[r²SCAN+rVV10] tetragonal RbLiPa₂Te₅ (I4/mcm): hull distance = 13 meV per atom, atomization energy per atom = 4.34 eV per atom, total density of states (TDOS) at EF = 0.26 per eV per atom, unrenormalised electronic heat capacity coefficient = 5.49 mJ/(mol K²), volumetric mass density = 6.95 g/cm3, formation enthalpy with spin-orbit coupling = -1.152 eV per atom